orthorhombic Cu4O(AsO4)2 [No. 62] | r2SCAN meta-GGA | electron mass (along b): 3.6 m_e | electron mass (along a): 15 m_e
tetragonal CsKCaF4 [No. 107] | r2SCAN meta-GGA | electron mass (in the ab plane): 0.52 m_e | electron mass (along c): 0.60 m_e
monoclinic Mg2TaPt3Sb3 [No. 9] | r2SCAN meta-GGA | electron mass (at 14° from [10−1]): 0.21 m_e | electron mass (along b): 0.30 m_e | electron mass (at 14° from [101]): 0.34 m_e
La2Te2S [Cmc21] | r2SCAN+rVV10 | electron mass (along a): 0.36 m_e | electron mass (along c): 0.87 m_e | electron mass (along b): 1.0 m_e
monoclinic Ac2CrO6 [No. 15] | r2SCAN meta-GGA | electron mass (along b): 4.7 m_e | electron mass (at 3° from c): 16 m_e | electron mass (at 3° from the normal to the bc plane): 41 m_e
triclinic C14H14Mn2N2O16P2 [No. 2] | r2SCAN+rVV10 | electron mass (at 8° from [110]): 0.97 m_e | electron mass (at 2° from [1−10]): 3.3 m_e
rhombohedral Rb2CaHf3O8 [No. 160] | r2SCAN meta-GGA | electron mass (in the ab plane): 0.54 m_e | electron mass (along c): 0.68 m_e
trigonal BaSn(PO4)2 [No. 147] | r2SCAN meta-GGA | electron mass (in the ab plane): 0.65 m_e | electron mass (along c): 0.70 m_e